Task: estimate the r2SCAN+SOC result for GeCPH6Cl3 (P1).
Answer: r²SCAN bandgap including SOC 3.42 eV

Task: estimate the r2SCAN+rVV10 result for cubic Nb3Pt(110) on top of perovskite yttrium chromite (100).
Answer: shortest interatomic distance across the interface 2.02 angstrom and interface dipole potential -0.27 eV

Q: What does r2SCAN shifted to the HSE06 gap give for CeNp3O8 (Cmmm)?
A: The long-wavelength limit of the optical refractive index n_∞ is 2.44, the optical permittivity ε_opt is 5.96, the refractive index at 589 nm is 3.39, the optical birefringence (λ → ∞) is 0.075, the birefringence at a wavelength of 589 nm is 0.619 and the direct-transition absorption onset at α = 1 × 10⁴ cm⁻¹ is 2.07 eV.

Task: estimate the r2SCAN+rVV10 result for amorphous As10Te90 (remark: a learned potential made the glass).
Answer: mass density ρ_m 5.66 g/cm³

Q: What does HSE06 hybrid DFT give for rhombohedral Cs2Rb2KCuSb2 (R-3m, no. 166) ((10-10) plane strained biaxially by +1%)?
A: The lattice constant a is 6.300 angstrom, the c lattice constant is 29.27 angstrom, the crystallographic density D_x is 3.842 g/cm³, the mean nearest-neighbour distance is 3.298 angstrom, the shortest K–neighbor distance in the first coordination shell is 3.909 angstrom and the d_max from K to its first coordination shell is 4.378 angstrom.

Q: What does r2SCAN+rVV10 give for monoclinic (H3O)UO2(HSeO3)(SeO4) (P21/c, no. 14)?
A: The ΔE_hull is 7 meV atom⁻¹, the E_coh per atom is 4.33 eV atom⁻¹, the crystallographic density D_x is 4.41 g/cm³ and the formation energy with SOC is -1.441 eV atom⁻¹.

Task: estimate the r2SCAN meta-GGA result for tetragonal Zr4FeAg (P4/mcc, no. 124).
Answer: volume 20.2 Å3/atom

Task: estimate the r2SCAN meta-GGA result for orthorhombic NbFeAs (Pnma, no. 62).
Answer: C11 258 GPa, C12 162 GPa, C13 113 GPa, C22 239 GPa, C23 121 GPa and C33 210 GPa

Task: estimate the r2SCAN and r2SCAN+rVV10 result for W3MoS8 (P-6m2).
Answer: optical permittivity ε_opt 10.9, lattice contribution to the static dielectric constant 0.04, optical index n 3.30, refractive index anisotropy (Δn) 1.342, reflectivity below the band gap 0.287 and electronic polarisability 39.8 Å³ per formula unit

Task: estimate the r2SCAN+rVV10 result for antimony-121 Mössbauer spectra of monoclinic CrSbTe4 (C2/m, no. 12).
Answer: Sb Mössbauer isomer shift with respect to InSb -3.12 mm/s, antimony nuclear quadrupole coupling e²Qq -1.98 mm/s, zz component of the Sb electric-field-gradient tensor in its principal axis system 4.52 ×10²¹ V/m² and (V_xx − V_yy)/V_zz at the Sb site 0.03

Q: What does r2SCAN meta-GGA give for TaVRh (P4mm)?
A: The bare Drude plasma energy is 4.24 eV, the minimum Drude plasma frequency over polarization directions is 2.08 eV, the lowest-energy plasmon is 10.29 eV, the negative of the ratio of the real to the imaginary part of the permittivity at 633 nm is 0.09, the percentage of solar radiation absorbed by an opaque slab is 37 % and the T_lum (film thickness 10 nm) is 17 %.

Task: estimate the HSE06 hybrid DFT result for cubic Cs2RbRhCl6 (Fm-3m, no. 225).
Answer: theoretical minimum vertical gap between the valence and conduction bands 3.54 eV and bandgap calculated with spin–orbit coupling (SOC) 3.46 eV

Q: What does r2SCAN+rVV10 give for a bilayer with magnesium bromide on top of molybdenum disulfide?
A: The binding energy per unit area is 12.4 meV/Å^2, the interfacial distance is 3.58 angstrom and the interface dipole energy is -0.0826 eV.

Q: What does r2SCAN+rVV10 give for trigonal CePdI6 (P-31m, no. 162)?
A: The theoretical minimum vertical gap between the valence and conduction bands is 0.47 eV and the bandgap calculated with spin–orbit coupling (SOC) is 0.40 eV.

Q: What does PET-OMat-S+D3(BJ) (machine-learned potential) give for Sc4In3N7 (I4mm)?
A: The enthalpy of formation is -1.13 eV atom⁻¹.

Q: What does r2SCAN meta-GGA give for orthorhombic LaFe2Al (Pmma, no. 51)?
A: The theoretical band gap E_g is 0.00 eV.